Compound  Space group  Method  Remark  Formation energy [eV per atom]
Au1 In2 Ir1 Mg4  P-6m2  vdW-DF-cx  doubtful: it includes the strain energy of another functional's geometry  -0.31
Tl2IrBr2F4  C2/m  r²SCAN+rVV10  -  -1.45